DFT results

- As₂PY₃ (space group P3̄m1, No. 164): r²SCAN unscreened plasma energy of the conduction electrons 1.77 eV, energy of the lowest plasmon mode 10.88 eV, solar energy absorption of an opaque layer 63 %, daylight transmission at 10 nm thickness 41 %, hyperbolic bandwidth 0.00 eV, average interband contribution to Im(ε) in the 800–2500 nm range 6.0
- Co₂Cu₂In₂TiZr (space group P4̄m2, No. 115): r²SCAN heat of formation -0.14 eV/atom
- IInTe (space group P2₁/c, No. 14): r²SCAN+rVV10 heat of formation -0.53 eV/atom
- Ga₆Ge₅ (space group R3̄c, No. 167): r²SCAN imaginary dielectric function ε2 (interband only) at 0.5 eV 6.9, imaginary dielectric function ε2 (interband only) at 0.75 eV 9.7, imaginary dielectric function ε2 (interband only) at 1 eV 16, imaginary dielectric function ε2 (interband only) at 1.25 eV 36, imaginary dielectric function ε2 (interband only) at 1.5 eV 54, imaginary dielectric function ε2 (interband only) at 2 eV 51
- Fe₂GaInRh₂Ti₂ (space group P4̄m2, No. 115): r²SCAN TN 538 K, TMF 654 K, paramagnetic Curie temperature θp -377 K, magnon band width 252 meV, fastest spin-wave speed 68 km/s
- Ba₂IO₄P (space group P2₁/c, No. 14): r²SCAN shifted to the HSE06 gap principal refractive index at 589 nm (axis inclined 33° to c) 1.78, refractive index for 589 nm light polarised at an angle of 54° to the a-axis 1.79, nb(589 nm) 1.81
- Ge₄Sn (space group R3m, No. 160), external pressure of 1.5 GPa: PBEsol lowest zone-center optical phonon frequency (negative if imaginary) 35.00 cm-1
- H₃PO₄ (orthophosphoric acid) (space group P2₁/c, No. 14): r²SCAN heat of formation -1.61 eV/atom; vs experiment: formation enthalpy = -1286 kJ/mol (298 K)
- ScMo₂C₂H (space group Immm, No. 71): PBEsol bulk modulus B0 218 GPa
- As2TeSe2 (space group C2/m), (201) surface, ending in Se over Se and AsTe: r²SCAN+rVV10 surface energy σ 0.21 J m⁻²
- Cl₆Os (space group P3̄1m, No. 162): r²SCAN+rVV10 net magnetization 0.14 T, Fermi-level spin polarization 100 %
- BaCu₂Sb₂Se₆ (space group P1̄, No. 2): r²SCAN+rVV10 barium 5p occupation number per atom 6.0, occupied Ba 5p band centre relative to the VBM -13.00 eV, copper 3d occupation number per atom 9.8, occupied Cu 3d band centre relative to the VBM -1.86 eV, antimony 5s occupation number per atom 1.8, occupied Sb 5s band centre relative to the VBM -8.76 eV